Computed values

Al2Ca3SrGe2O12 (#6) was studied in r²SCAN+rVV10, where its spin polarisation of the current, negative for the minority spin equals -84 %, its root-mean-square Fermi velocity equals 2.32 10⁵ m/s, its lowest plasma frequency of any direction equals 2.19 eV, its resistivity times mean free path equals 25.3 10⁻¹⁶ Ω m², its resistivity times mean free path, along the best axis equals 23.8 10⁻¹⁶ Ω m² and its resistivity times mean free path, along the worst axis equals 27.3 10⁻¹⁶ Ω m².
Mn4Co3 (I4/mmm) was studied in r²SCAN, where its spin polarisation of the current, negative for the minority spin equals 0.00 %, its lowest plasma frequency of any direction equals 1.27 eV, its highest plasma frequency of any direction equals 2.29 eV, its resistivity times mean free path equals 29.5 10⁻¹⁶ Ω m², its resistivity times mean free path, along the best axis equals 22.2 10⁻¹⁶ Ω m² and its resistivity times mean free path, along the worst axis equals 84.6 10⁻¹⁶ Ω m².
Sn2As (P-3m1) was studied in r²SCAN+rVV10, where its spin polarisation of the current, negative for the minority spin equals 0.00 %, its root-mean-square Fermi velocity equals 12.69 10⁵ m/s, its lowest plasma frequency of any direction equals 8.31 eV, its resistivity times mean free path equals 8.9 10⁻¹⁶ Ω m², its resistivity times mean free path, along the best axis equals 8.1 10⁻¹⁶ Ω m² and its resistivity times mean free path, along the worst axis equals 9.4 10⁻¹⁶ Ω m².
Within r²SCAN, TcPaGe (#129) is found to have a spin polarisation of the current, negative for the minority spin of 0.00 %, a lowest plasma frequency of any direction of 2.80 eV, a highest plasma frequency of any direction of 2.88 eV, a resistivity times mean free path of 17.5 10⁻¹⁶ Ω m², a resistivity times mean free path, along the best axis of 17.1 10⁻¹⁶ Ω m² and a resistivity times mean free path, along the worst axis of 18.3 10⁻¹⁶ Ω m².
HfCl (hafnium monochloride) (#129) was studied in r²SCAN+D4, where its spin polarisation of the current, negative for the minority spin equals 0.00 %, its root-mean-square Fermi velocity equals 4.03 10⁵ m/s, its plasma frequency along a equals 4.15 eV, its plasma frequency along b equals 4.15 eV, its plasma frequency along c equals 0.68 eV and its lowest plasma frequency of any direction equals 0.68 eV.
Within r²SCAN, Ga3Ir2 (#164) is found to have a spin polarisation of the current, negative for the minority spin of 0.00 %, a lowest plasma frequency of any direction of 4.52 eV, a highest plasma frequency of any direction of 6.43 eV, a resistivity times mean free path of 9.6 10⁻¹⁶ Ω m², a resistivity times mean free path, along the best axis of 8.0 10⁻¹⁶ Ω m² and a resistivity times mean free path, along the worst axis of 15.5 10⁻¹⁶ Ω m².